GGA-PBEsol run on tetragonal strontium lead tin oxide (SrPb₂SnO) (P4/mmm, No. 123) finished: cell volume V (Z = 1) = 124.9 Å³
MACE-MPA-0 (machine-learned potential) run on tetragonal calcium scandium copper germanide (Ca₂ScCu₄Ge₃) (P4̄m2, No. 115) finished: cell volume V = 185.5 Å³, number of atoms in the cell = 10
r2SCAN+SOC run on hexagonal intermetallic ScZn₂ (P6̄2m, No. 189) finished: volume of the conventional unit cell (9 atoms) = 152.7 Å³
r2SCAN+rVV10 run on tetragonal intermetallic TiCu₂Pt₂ (I4/mmm, No. 139) finished: volume of the conventional unit cell = 139.6 Å³, number of formula units Z = 2
revPBE run on trigonal InGa₅P₅As (P3m1, No. 156) finished: unit cell volume = 275.5 Å³, number of atoms in the cell = 12
optB86b-vdW run on rhombohedral lithium tantalum nitride (LiTaN₂) (R3̄m, No. 166) finished: cell volume V (hexagonal axes, 12 atoms) = 124.6 Å³, volume per atom = 10.38 Å³
LDA run on trigonal Mo₂SSe₂Te (P3m1, No. 156) finished: unit cell volume = 119.0 Å³, number of atoms in the cell = 6, volume per atom = 19.83 Å³
r2SCAN+rVV10 run on orthorhombic barium cadmium oxide (BaCdO₂) (Pnma, No. 62) finished: cell volume (16 atoms) = 266.7 Å³
GGA-PBEsol run on tetragonal silver gallium selenide (AgGaSe₂) (P4̄m2, No. 115) finished: unit cell volume = 97.22 Å³, number of formula units Z = 1
EAM (force field) run on rhombohedral intermetallic PtNiCu₂ (R3̄m, No. 166) finished: conventional cell volume (hexagonal axes) = 145.2 Å³, number of formula units Z = 3, volume per atom = 12.10 Å³
HSE12s run on tetragonal europium copper germanide (EuCuGe₃) (I4mm, No. 107) finished: volume of the conventional unit cell = 199.7 Å³, number of atoms in the cell = 10, volume per atom = 19.97 Å³
r2SCAN+rVV10 run on Ga4BAs5 (R3m) finished: unit cell volume (hexagonal axes) = 622.2 Å³, number of formula units Z = 3